Computed values

Cs4FeO4 in No. 14 by r2SCAN+U -> elastic stiffness C46 2.9 GPa
silver chromium diselenide in No. 160 by r2SCAN and PBEsol+U -> elastic stiffness C11 106 GPa, elastic stiffness C12 39.5 GPa, elastic stiffness C13 54.0 GPa, elastic stiffness C33 146 GPa, elastic stiffness C44 17.2 GPa, elastic stiffness C14 -3.9 GPa
Ba4Ag3Ga in No. 25 by r2SCAN meta-GGA -> elastic stiffness C11 31.1 GPa, elastic stiffness C12 20.7 GPa, elastic stiffness C13 18.1 GPa, elastic stiffness C22 43.4 GPa, elastic stiffness C23 15.2 GPa, elastic stiffness C33 29.5 GPa
TiMnCo2 in No. 123 by r2SCAN meta-GGA -> elastic stiffness C11 309 GPa, elastic stiffness C12 75.3 GPa, elastic stiffness C13 117 GPa, elastic stiffness C33 286 GPa, elastic stiffness C44 131 GPa, elastic stiffness C66 89.3 GPa
C22H16N2O in No. 1 by r2SCAN+rVV10 -> elastic stiffness C11 16.1 GPa, elastic stiffness C12 10.1 GPa, elastic stiffness C13 8.8 GPa, elastic stiffness C22 20.9 GPa, elastic stiffness C23 7.3 GPa, elastic stiffness C33 22.7 GPa
AgZn6Al5 in No. 12 by r2SCAN meta-GGA -> elastic stiffness C11 124 GPa, elastic stiffness C12 81.3 GPa, elastic stiffness C13 75.9 GPa, elastic stiffness C22 128 GPa, elastic stiffness C23 52.6 GPa, elastic stiffness C33 144 GPa
SrNi2RuGa4 in No. 166 by r2SCAN meta-GGA -> elastic stiffness C11 199 GPa, elastic stiffness C12 68.2 GPa, elastic stiffness C13 41.2 GPa, elastic stiffness C33 125 GPa, elastic stiffness C44 48.1 GPa, elastic stiffness C14 -22.0 GPa
FeZr6Cl14 in Cmce by r2SCAN+rVV10 -> elastic stiffness C44 23.8 GPa, elastic stiffness C55 19.3 GPa, elastic stiffness C66 10.6 GPa
AgPSe3F6 in No. 12 by r2SCAN+rVV10 -> elastic stiffness C46 4.5 GPa
ordered BaIn0.5Al0.5 in No. 44 by r2SCAN meta-GGA -> elastic stiffness C11 65.7 GPa, elastic stiffness C12 7.1 GPa, elastic stiffness C13 17.1 GPa, elastic stiffness C22 54.2 GPa, elastic stiffness C23 23.2 GPa, elastic stiffness C33 36.1 GPa
Sc3ZrAl2 in No. 123 by r2SCAN meta-GGA -> elastic stiffness C11 127 GPa, elastic stiffness C12 41.3 GPa, elastic stiffness C13 71.8 GPa, elastic stiffness C33 93.1 GPa, elastic stiffness C44 86.9 GPa, elastic stiffness C66 67.8 GPa
Sr3In8Ga3 in No. 71 by r2SCAN meta-GGA -> elastic stiffness C11 63.6 GPa, elastic stiffness C12 39.7 GPa, elastic stiffness C13 30.4 GPa, elastic stiffness C22 59.1 GPa, elastic stiffness C23 26.0 GPa, elastic stiffness C33 65.4 GPa
TiNb in No. 11 by r2SCAN meta-GGA -> elastic stiffness C11 185 GPa, elastic stiffness C12 109 GPa, elastic stiffness C13 107 GPa, elastic stiffness C22 161 GPa, elastic stiffness C23 98.6 GPa, elastic stiffness C33 162 GPa
CoNiGe2 in No. 26 by r2SCAN meta-GGA -> elastic stiffness C44 126 GPa, elastic stiffness C55 131 GPa, elastic stiffness C66 91.9 GPa
Ti4Co5Ga in No. 123 by r2SCAN meta-GGA -> elastic stiffness C11 276 GPa, elastic stiffness C12 109 GPa, elastic stiffness C13 108 GPa, elastic stiffness C33 279 GPa, elastic stiffness C44 96.5 GPa, elastic stiffness C66 102 GPa
C4H14F6N2O6P2U2 in P21/c by r2SCAN+rVV10 -> elastic stiffness C46 -8.3 GPa